| Formula | Symmetry | Case | Theory | R at 589 nm [%] | Refractive index at 589 nm |
|---|---|---|---|---|---|
| ordered Sc$_{0.5}$Al$_{0.25}$Ga$_{0.25}$N | Pm, no. 6 | superlattice with 2/2 periodicity | HSE06+BSE | 18.49 | 2.509 |